Calculated properties

According to r2SCAN meta-GGA, an iron-for-tantalum substitution in fergusonite YTaO4 (C2/c) (substitution level 1/4) has a net spin moment of the cell of 3 μB and a largest spin moment on one atom of 2.257 μB.
According to HSE06+D3(BJ), a manganese-for-indium substitution (3-fold site) in In3Se4 (R-3m) (substitution level 1/12) has a net spin moment of the cell of 4.92 μB and a largest spin moment on one atom of 4.527 μB.
At the r2SCAN meta-GGA level, a mercury-for-indium substitution in cubic double perovskite Cs2KInCl6 (substitution level 1/4) shows a net spin moment of the cell of 1 μB and a largest spin moment on one atom of 0.151 μB.
According to DFT (PBEsol), neutral interstitial copper in AsNbO4 (P-1) (36-atom supercell) (remark: doubtful: the moment doesn't fit the electron count, so bands are partly filled on this k-mesh) has a net spin moment of the cell of 0.513 μB and a largest spin moment on one atom of 0.158 μB.
At the N12 level, a neutral rubidium vacancy defect (14-fold site) in Rb5NaO2Te (P4/mmm) (36-atom supercell) shows a net spin moment of the cell of 1 μB and a largest spin moment on one atom of 0.161 μB.
At the DFT (PBEsol) level, Sn substituting for Fe in ε-FeSi (P213) (6.25% Sn) shows a net spin moment of the cell of 2 μB and a largest spin moment on one atom of 0.358 μB.
At the r2SCAN meta-GGA level, a gadolinium-for-uranium substitution in Cs2UBr6 (Fm-3m) (substitution level 1/4) shows a net spin moment of the cell of 12 μB and a largest spin moment on one atom of 6.760 μB.
According to r2SCAN meta-GGA, a manganese-for-scandium substitution in hexagonal delafossite ScCuO2 (substitution level 1/8) has a net spin moment of the cell of 4 μB and a largest spin moment on one atom of 3.898 μB.
According to r2SCAN meta-GGA, an antimony-for-lithium substitution in ferroelectric LiNbO3 (substitution level 1/8) (remark: doubtful: the moment doesn't fit the electron count, so bands are partly filled on this k-mesh) has a net spin moment of the cell of 0.741 μB and a largest spin moment on one atom of 0.105 μB.
According to r2SCAN meta-GGA, an indium-for-strontium substitution in cubic perovskite SrSiO3 (substitution level 1/8) has a net spin moment of the cell of 1 μB and a largest spin moment on one atom of 0.471 μB.
According to PBEsol+SOC, a cobalt-for-germanium substitution in Y2GeO5 (C2/c) (substitution level 1/4) has a net spin moment of the cell of 4.99 μB, a largest spin moment on one atom of 2.989 μB and a largest orbital moment on one atom, in size of 0.038 μB.
At the r2SCAN+D3(BJ) level, C substituting for N (site 6 of 8) in YScN2 (Pmm2) (1 in 16) shows a net spin moment of the cell of 1 μB and a largest spin moment on one atom of 0.498 μB.
According to BEEF-vdW, a platinum-for-copper substitution in AuCuGa2O4 (P-6m2) (substitution level 1/4) has a net spin moment of the cell of 0.936 μB and a largest spin moment on one atom of 0.304 μB.
At the r2SCAN meta-GGA level, a neutral gallium vacancy defect (site 1 of 3) in Ga5Al2As7 (Imm2) (28-atom supercell) (remark: doubtful) shows a net spin moment of the cell of 0.981 μB.
At the r2SCAN+rVV10 level, a neutral chlorine vacancy defect (site 1 of 3) in HMnCl3 (P-1) (30-atom supercell) (remark: not the ground state) shows a net spin moment of the cell of 29 μB and a largest spin moment on one atom of 4.539 μB.
According to DFT (PBEsol), a nitrogen-for-oxygen substitution (2-fold site) in NiV2O6 (Amm2) (dopant: N, 4.17%) has a net spin moment of the cell of 9 μB and a largest spin moment on one atom of 1.552 μB.
According to MVS, a strontium-for-potassium substitution in vacancy-ordered double perovskite K2TiCl6 (Fm-3m) (substitution level 1/8) has a net spin moment of the cell of 0.982 μB and a largest spin moment on one atom of 0.254 μB.
According to r2SCAN+D3(BJ)-ATM, Br substituting for O (next to 2 Al and 1 V) in AlVO4 (Pnc2) (1 in 16) has a net spin moment of the cell of 1 μB.
At the DFT (PBEsol) level, neutral interstitial oxygen in AcGaF6 (R-3m) (24-atom supercell) shows a net spin moment of the cell of 2 μB and a largest spin moment on one atom of 1.457 μB.
At the r2SCAN+D3(BJ) level, a neutral hydrogen vacancy defect in Ca5P3H (P6_3/mcm) (36-atom supercell) shows a net spin moment of the cell of 1 μB and a largest spin moment on one atom of 0.034 μB.
At the r2SCAN meta-GGA level, Se substituting for N (site 2 of 2) in orthorhombic BeSiN2 (Pna21) (1 in 32) (remark: doubtful: the cell isn't fully relaxed) shows a net spin moment of the cell of 1 μB and a largest spin moment on one atom of 0.106 μB.
At the r2SCAN meta-GGA level, a magnesium-for-lithium substitution in layered LiRhO2 (R-3m) (substitution level 1/13) (remark: doubtful) shows a net spin moment of the cell of 0.952 μB.
According to DFT (PBEsol), a neutral cadmium vacancy defect (site 2 of 4) in Cd2ZnSSe2 (Pm) (48-atom supercell) (remark: doubtful: the moment doesn't fit the electron count, so bands are partly filled on this k-mesh) has a net spin moment of the cell of 0.677 μB and a largest spin moment on one atom of 0.095 μB.
According to rVV10, a zirconium-for-hafnium substitution in Hf2FeIr2CuGa2 (P-4m2) (dopant: Zr, 25%) (remark: doubtful: the cells may differ in a second way, such as a distortion that only some of them made, so their differences needn't come from the stated change) has a net spin moment of the cell of 0.872 μB and a largest spin moment on one atom of 0.599 μB.